Computed values

wurtzite AlP [P63mc] by DFT-PBE => unit-cell volume (4 atoms) 83.71 Å³